First-principles data

Crystal & Space group & System & Method & Isomer shift (IS) at the Ru site relative to Ru metal [mm/s] & Ru quadrupole coupling constant [mm/s] & Ru-site V$_{zz}$ [×10²¹ V/m²] & Ruthenium electric field gradient (EFG) asymmetry parameter \\
\hline
Cr$_3$Ru & P4/mmm & 99Ru Mössbauer spectrum & DFT (r2SCAN) & -0.02 & -0.02 & -0.23 & 0.00 \\
FeNiRuV & Pmmm & 99Ru Mössbauer spectrum & DFT (r2SCAN) & 0.07 & -0.50 & -6.47 & 0.04 \\
Nb$_3$RuV$_8$ & R3m & 99Ru Mössbauer spectrum & DFT (r2SCAN) & -0.06 & -0.09 & -1.21 & 0.00 \\
Hf$_3$P$_2$Ru$_3$Si & P$\bar{6}$2m & 99Ru Mössbauer spectrum & DFT (r2SCAN) & -0.31 & -0.35 & -4.47 & 0.39 \\